## K₅Pt₂H₂S₄O₁₂ICl₄ (space group Cm, #8)
r²SCAN results
magnetic moment per atom: 0.0 μ_B/atom